{"formula": "PrFeSb₃", "sg": "Pbcm, No. 57", "xc": "DFT-r2SCAN", "largest spin moment within a sphere without 4f moments [μB]": 2.61, "best other order less best altermagnet [meV per magnetic atom]": -28}